{"formula": "Ca2NiRhO6", "sg": "P21/c", "xc": "r2SCAN+U", "field gradient Vzz (Ca) [×10²¹ V/m²]": -2.23, "field gradient's asymmetry (Ca)": 0.32, "quadrupole coupling size (Ca) [MHz]": 2.20, "highest NQR line (Ca) [MHz]": 0.466, "field gradient Vzz (Ni) [×10²¹ V/m²]": -1.23, "field gradient's asymmetry (Ni)": 0.26}
{"formula": "orthorhombic BaCu₂S₂(101) deposited on rhombohedral NaYS₂(0001)", "xc": "r2SCAN+rVV10 with HSE06 band edges", "valence offset (film less substrate) [eV]": 2.09, "conduction offset (film less substrate) [eV]": 0.94}
{"formula": "Ti₄Mo₃", "sg": "I4/mmm", "case": "in the V₄Mo₃ lattice", "xc": "r²SCAN", "density of states within about 0.2 eV of the Fermi level [states/eV per atom]": 1.253}
{"formula": "Na3P3O6N3H3·H2O", "sg": "C2", "xc": "r²SCAN", "remark": "without LO-TO splitting", "top optical phonon [cm⁻¹]": 3422}
{"formula": "KMgSb", "sg": "P4/nmm", "case": "at 300 K", "xc": "r2SCAN+rVV10", "lattice thermal conductivity within one 100 nm grain (a) [W/(m K)]": 3.8, "lattice thermal conductivity within one 100 nm grain (b) [W/(m K)]": 3.8, "lattice thermal conductivity within one 100 nm grain (c) [W/(m K)]": 1.3}
{"formula": "NaV(NH3)O3", "sg": "P63", "xc": "HSE06", "calculated band gap [eV]": 5.40}
{"formula": "cubic Cu₃Au(111) on a tetragonal FePt(101) substrate", "xc": "r2SCAN+rVV10", "work of separation [J/m²]": 3.59, "shortest distance across [Å]": 2.60, "contact potential [eV]": 0.08}
{"formula": "La₄Si₃GeO₁₄", "sg": "Pm", "xc": "MACE-MPA-0 (machine-learned potential)", "bulk modulus [GPa]": 87}
{"formula": "Hf₄FeC₃", "sg": "P6₃/mmc", "case": "double counting: fixed, bands: r2scan, kelvin: 600", "xc": "r2SCAN+DMFT at 600 K with a fixed double counting", "magnetic ions' share of the states at the poorer edge of the gap by DMFT, taken as 0 if there is no gap or a wide band sets it [%]": 0.00}
{"formula": "Lu₂ZrO₅", "sg": "Cmcm", "xc": "r²SCAN", "elastic constant (C11) [GPa]": 247, "elastic constant (C12) [GPa]": 125, "elastic constant (C13) [GPa]": 100, "elastic constant (C22) [GPa]": 269, "elastic constant (C23) [GPa]": 95.2, "elastic constant (C33) [GPa]": 275}
{"formula": "HfMoGe", "sg": "Pnma", "case": "+1% biaxial strain in the (010) plane", "xc": "r²SCAN", "lowest optical phonon at the zone centre (negative if imaginary) [cm⁻¹]": 82.37}
{"formula": "Tl2Cu2HfSe4", "sg": "C2/m", "xc": "SevenNet-0 (machine-learned potential)", "lowest optical phonon at the zone centre (negative if imaginary) [cm⁻¹]": 21.92}
{"formula": "Ra3SrPo4", "sg": "Cmmm", "xc": "r2SCAN+rVV10", "energy above hull [meV/atom]": 19, "cohesive energy [eV/atom]": 3.83, "density [g/cm³]": 7.06, "formation energy with spin-orbit coupling [eV/atom]": -1.645}
{"formula": "Li₅Mn₉TiO₂₀", "sg": "P1̄", "xc": "r2SCAN+U", "remark": "the magnetic order is undecided", "net moment [μB per atom]": 0.17}
{"formula": "chalcopyrite AgAlS2", "sg": "I-42d", "expt.": "refractive index = 2.3 (chalcopyrite)", "xc": "r2SCAN+D3(BJ)-ATM", "mean electronic relative permittivity": 5.287, "long-wavelength refractive index (mean over directions)": 2.299, "birefringence (extraordinary less ordinary index)": -0.078}
{"formula": "ScZn₄Al", "sg": "C2/m", "xc": "r²SCAN", "interband ε2 (3 eV)": 19, "interband ε2 (5 eV)": 7.4}